CoHfP (P2₁/m) / DFT (r2SCAN) / E_hull: 33 meV per atom / cohesive energy per atom: 5.89 eV per atom / electronic density of states at the Fermi level N(EF): 0.31 per eV per atom / band-structure Sommerfeld coefficient γ_band: 2.16 mJ/(mol K²) / density: 11.07 g/cm^3 / formation energy per atom including spin-orbit coupling: -1.066 eV per atom
AgFe₄Hf₅ (P4/mmm) / DFT (r2SCAN) / E_hull: 83 meV per atom / cohesive energy per atom: 5.44 eV per atom / electronic density of states at the Fermi level N(EF): 0.44 per eV per atom / band-structure Sommerfeld coefficient γ_band: 10.5 mJ/(mol K²) / density: 12.41 g/cm^3 / formation energy per atom including spin-orbit coupling: -0.113 eV per atom
SnAuY₂ (Amm2) / DFT (r2SCAN) / E_hull: 17 meV per atom / cohesive energy per atom: 4.64 eV per atom / electronic density of states at the Fermi level N(EF): 0.35 per eV per atom / band-structure Sommerfeld coefficient γ_band: 3.28 mJ/(mol K²) / density: 7.87 g/cm^3 / formation energy per atom including spin-orbit coupling: -0.929 eV per atom
SnCeNa (P6₃/mmc) / DFT (r2SCAN) / E_hull: 0.0 meV per atom / cohesive energy per atom: 3.35 eV per atom / electronic density of states at the Fermi level N(EF): 0.13 per eV per atom / band-structure Sommerfeld coefficient γ_band: 0.93 mJ/(mol K²) / density: 5.26 g/cm^3 / formation energy per atom including spin-orbit coupling: -0.583 eV per atom
cobalt(II) sulfide (CoS) (C2/m) / r2SCAN+rVV10 / E_hull: 145 meV per atom / cohesive energy per atom: 4.38 eV per atom / electronic density of states at the Fermi level N(EF): 0.46 per eV per atom / band-structure Sommerfeld coefficient γ_band: 2.14 mJ/(mol K²) / density: 4.56 g/cm^3; vs lab value: CoS (P63/mmc): cohesive energy = 4.1 eV per atom, density = 5.95 g/cm³
Cr₂Yb₂C₃ (C2/m) / DFT (r2SCAN) / E_hull: 0.0 meV per atom / cohesive energy per atom: 5.09 eV per atom / electronic density of states at the Fermi level N(EF): 0.51 per eV per atom / band-structure Sommerfeld coefficient γ_band: 8.47 mJ/(mol K²) / density: 8.65 g/cm^3 / formation energy per atom including spin-orbit coupling: -0.271 eV per atom
Ni₂Ba₂Si (R3̄m) / r2SCAN+rVV10 / E_hull: 21 meV per atom / cohesive energy per atom: 4.17 eV per atom / electronic density of states at the Fermi level N(EF): 0.57 per eV per atom / band-structure Sommerfeld coefficient γ_band: 6.70 mJ/(mol K²) / density: 5.32 g/cm^3
GaNi₂Se₂S (Cc) / DFT (r2SCAN) / E_hull: 71 meV per atom / cohesive energy per atom: 3.83 eV per atom / electronic density of states at the Fermi level N(EF): 0.10 per eV per atom / band-structure Sommerfeld coefficient γ_band: 1.38 mJ/(mol K²) / density: 5.30 g/cm^3